Computed values

Ag2Al2Se3S (C2), Ce atom occupying an Ag lattice site by r2SCAN with HSE06 band edges => ZPL for capture of a valence-band hole (initial charge state +1) 1.72 eV, reorganization energy for hole capture by the q = +1 defect 0.20 eV, average vibrational quantum for hole capture by a center of charge +1 35 meV, lower bound to the Huang-Rhys S factor for hole capture at a centre in charge state +1 5.8, classical NMP hole-capture barrier (initial charge state +1) 2.90 eV, emission peak energy for radiative hole capture in charge state +1 1.52 eV
tetragonal Ba$_{2}$ScO$_{3}$F (I4mm), point defect Vac$_{\mathrm{Ba}}$, site 2a at 0 0 0 by r2SCAN with HSE06 band edges => zero-phonon line energy E$_{ZPL}$ for capture of an electron by the defect with charge -1 4.09 eV, d$_{FC}$ (electron capture, initial charge state -1) 0.91 eV, average vibrational quantum for electron capture by a centre of charge -1 45 meV, lower bound on the HR factor for electron capture at charge -1 20.4, classical electron capture barrier ΔE$_{b}$ (initial charge -1) 2.79 eV, E$_{em}$ (radiative e⁻ capture, initial charge -1) 3.18 eV
monoclinic AlVO$_{4}$ (C2/m), point defect H$_{\mathrm{i}}$ by r2SCAN with HSE06 band edges => ZPL for capture of a valence-band hole (initial charge state 0) 2.62 eV, reorganization energy for hole capture by the q = 0 defect 0.76 eV, emission peak energy for radiative hole capture in charge state 0 1.86 eV, emission bandwidth at 300 K for hole capture by a center of charge 0 0.61 eV
α-Al$_{2}$O$_{3}$ (R$\bar{3}$c), point defect P$_{\mathrm{Al}}$ by r2SCAN with HSE06 band edges (remark: further charges may be stable) => ZPL for capture of a valence-band hole (initial charge state 0) 4.58 eV, reorganization energy for hole capture by the q = 0 defect 1.65 eV, average vibrational quantum for hole capture by a center of charge 0 82 meV, lower bound to the Huang-Rhys S factor for hole capture at a centre in charge state 0 20.2, classical NMP hole-capture barrier (initial charge state 0) 1.31 eV, emission peak energy for radiative hole capture in charge state 0 2.93 eV
trigonal Sr$_{3}$P$_{6}$O$_{6}$N$_{8}$ (P$\bar{3}$), point defect N$_{\mathrm{i}}$ by r2SCAN with HSE06 band edges (remark: further charges may be stable) => zero-phonon line energy E$_{ZPL}$ for capture of an electron by the defect with charge +1 4.15 eV, d$_{FC}$ (electron capture, initial charge state +1) 1.55 eV, E$_{em}$ (radiative e⁻ capture, initial charge +1) 2.59 eV, emission FWHM at 300 K for electron capture in charge state +1 0.95 eV
tetragonal Ag$_{2}$CdSiSe$_{4}$ (I$\bar{4}$2m), point defect Fe$_{\mathrm{Cd}}$ by r2SCAN+rVV10 with HSE06 band edges => zero-phonon line energy E$_{ZPL}$ for capture of an electron by the defect with charge +1 1.23 eV, d$_{FC}$ (electron capture, initial charge state +1) 0.13 eV, E$_{em}$ (radiative e⁻ capture, initial charge +1) 1.10 eV, emission FWHM at 300 K for electron capture in charge state +1 0.19 eV
monoclinic ZrGe$_{2}$O$_{6}$ (C2/c), point defect Ge$_{\mathrm{Zr}}$ by r2SCAN with HSE06 band edges => ZPL for capture of a valence-band hole (initial charge state -2) 4.75 eV, reorganization energy for hole capture by the q = -2 defect 1.26 eV, average vibrational quantum for hole capture by a center of charge -2 60 meV, lower bound to the Huang-Rhys S factor for hole capture at a centre in charge state -2 21.0, classical NMP hole-capture barrier (initial charge state -2) 2.41 eV, emission peak energy for radiative hole capture in charge state -2 3.49 eV
BaCaGa4O8 (Imm2), Mg on Ga's site by r2SCAN with HSE06 band edges => zero-phonon line energy E$_{ZPL}$ for capture of an electron by the defect with charge 0 3.25 eV, d$_{FC}$ (electron capture, initial charge state 0) 1.55 eV, average vibrational quantum for electron capture by a centre of charge 0 47 meV, lower bound on the HR factor for electron capture at charge 0 33.2, classical electron capture barrier ΔE$_{b}$ (initial charge 0) 0.46 eV, E$_{em}$ (radiative e⁻ capture, initial charge 0) 1.70 eV
tetragonal ordered Ge$_{0.5}$Si$_{0.5}$S$_{2}$ (I$\bar{4}$), point defect Vac$_{\mathrm{Ge}}$ by r2SCAN with HSE06 band edges (remark: further charges may be stable) => ZPL for capture of a valence-band hole (initial charge state -2) 2.49 eV, reorganization energy for hole capture by the q = -2 defect 0.51 eV, average vibrational quantum for hole capture by a center of charge -2 37 meV, classical NMP hole-capture barrier (initial charge state -2) 1.93 eV, emission peak energy for radiative hole capture in charge state -2 1.98 eV, emission bandwidth at 300 K for hole capture by a center of charge -2 0.41 eV
w-AlN, point defect Ce$_{\mathrm{Al}}$ by r2SCAN with HSE06 band edges => ZPL for capture of a valence-band hole (initial charge state 0) 2.96 eV, reorganization energy for hole capture by the q = 0 defect 0.56 eV, average vibrational quantum for hole capture by a center of charge 0 85 meV, lower bound to the Huang-Rhys S factor for hole capture at a centre in charge state 0 6.7, classical NMP hole-capture barrier (initial charge state 0) 2.54 eV, emission peak energy for radiative hole capture in charge state 0 2.39 eV
MgBeO2 (Pna21), N on O's site, site 4a at 0.11 0.15 0.43 by r2SCAN with HSE06 band edges => zero-phonon line energy E$_{ZPL}$ for capture of an electron by the defect with charge 0 3.70 eV, d$_{FC}$ (electron capture, initial charge state 0) 1.44 eV, average vibrational quantum for electron capture by a centre of charge 0 83 meV, lower bound on the HR factor for electron capture at charge 0 17.3, E$_{em}$ (radiative e⁻ capture, initial charge 0) 2.26 eV
rhombohedral Al$_{6}$Ge$_{5}$ (R$\bar{3}$c), point defect Vac$_{\mathrm{Ge}}$, site 18e at 0.35 0 0.25 by r2SCAN with HSE06 band edges => zero-phonon line energy E$_{ZPL}$ for capture of an electron by the defect with charge 0 0.46 eV, d$_{FC}$ (electron capture, initial charge state 0) 0.13 eV, average vibrational quantum for electron capture by a centre of charge 0 24 meV, lower bound on the HR factor for electron capture at charge 0 5.5, classical electron capture barrier ΔE$_{b}$ (initial charge 0) 0.20 eV, E$_{em}$ (radiative e⁻ capture, initial charge 0) 0.33 eV